DFT results

Sr3ReO6 (space group I4/m) was studied in DFT-PBEsol, where its unit cell volume (20 atoms) equals 288.4 Å³. WCS (space group C2/m) was studied in PET-MAD-S 1.6 (machine-learned potential), where its unit cell volume equals 140.9 Å³ and its number of formula units Z equals 4.